Formula, Symmetry, Method, Result
orthorhombic Ca₂BiTaO₆, "Pmm2, no. 25", DFT-PBE, volume of the conventional unit cell 171.2 Å³; number of formula units Z 1
tetragonal OsGa₃, "P4₂/mnm, no. 136", r2SCAN+rVV10, cell volume (Z = 4) 282.7 Å³
Na5Ca2Al(PO4)4, Cc, DFT-r2SCAN, unit-cell volume 1401 Å³; number of formula units Z 4
celestine (SrSO₄), -, DFT-HSE06, unit cell volume (Z = 4) 313.2 Å³
tetragonal Cs₃RbN₆I₂, "P4, no. 75", DFT (LDA), unit cell volume (12 atoms) 318.4 Å³
SrCeO3, Pnma, DFT-r2SCAN, volume of the conventional unit cell 318.8 Å³; number of formula units Z 4; volume per atom 15.94 Å³
orthorhombic Ba₂Ga₂O₅, "Imma, no. 74", MACE-MPA-0 (machine-learned potential), unit cell volume (36 atoms) 545.6 Å³
beta-GaSe, "P6₃/mmc, no. 194", DFT (LDA), cell volume 188.9 Å³; number of atoms in the cell 8
Sc8TeS3, I4mm, DFT-PBEsol, cell volume V (24 atoms) 505.3 Å³
monoclinic SrC₂, "C2/m, no. 12", PET-OMat-S (machine-learned potential), unit cell volume (12 atoms) 234.5 Å³
monoclinic LiFeO₂, "C2/m, no. 12", DFT-r2SCAN, unit cell volume 366.4 Å³; number of formula units Z 10
Pd5Ag2Sb, I4/mmm, DFT-r2SCAN, volume of the unit cell (Z = 2) 258.1 Å³
Sr2CaAu, Amm2, PET-OMat-S (machine-learned potential), unit-cell volume (Z = 2) 323.8 Å³; volume per atom 40.47 Å³
β-Sn-type InSb, -, r2SCAN+rVV10, unit-cell volume (Z = 2) 108.3 Å³
DyBi2O4I, P4/mmm, SevenNet-l3i5 (machine-learned potential), unit cell volume (Z = 1) 151.6 Å³
rhombohedral Cs₄BaI₅, "R3̄m, no. 166", DFT-r2SCAN, "unit cell volume (hexagonal axes, 30 atoms) 1636 Å³; volume per atom 54.53 Å³"